{"formula": "ZrN (zirconium nitride)", "sg": "#63", "case": "+2.25% biaxial strain in the (10-10) plane", "xc": "LAK", "electronic DOS in a window of about ±0.4 eV centered on the Fermi energy [states/eV per atom]": 0.285}